trigonal CdZnTe2 (space group P3m1); DFT-r2SCAN; cell volume (4 atoms) 127.5 Å³